Formula & Symmetry & System & Theory & Result \\
\hline
orthorhombic TiSi2O6 & No. 61 & - & DFT-r2SCAN & ΔE_hull 57 meV atom⁻¹; E_coh 6.52 eV/atom; density 2.62 g/cc \\
perovskite calcium zirconium sulfide & No. 62 & Li atom occupying a Ca lattice site, defect formation energy minimized over growth conditions & r²SCAN with HSE06 band edges & formation energy with the Fermi level at midgap 0.80 eV \\